tetragonal RuRh2 (I4/mmm, No. 139) by r2SCAN -> unit cell volume (Z = 2) 81.86 Å³
Mg2AgGaSe4 (I-42m) by PBEsol -> unit cell volume (16 atoms) 403.2 Å³
orthorhombic Mg2Sn2STe3 (Pmmm, No. 47) by PBE -> unit cell volume 228.2 Å³, number of formula units Z 1
Y7CdF23 (Pm) by r2SCAN -> unit cell volume 387.5 Å³, number of formula units Z 1
Nd2Te3 (Pnma) by revPBE -> unit cell volume (20 atoms) 676.2 Å³
AuBiO2 (P4mm) by SevenNet-l3i5 (machine-learned potential) (remark: doubtful: it relaxed to a cell whose proportions differ from the given one's by over 8%) -> unit cell volume (4 atoms) 67.72 Å³, volume per atom 16.93 Å³
MgTi2TaO6 (R3) by r2SCAN -> unit cell volume (hexagonal axes, 30 atoms) 319.1 Å³, volume per atom 10.64 Å³
Hg10TiGe4Te20 (I-4) by r²SCAN+rVV10 -> unit cell volume (Z = 2) 2290 Å³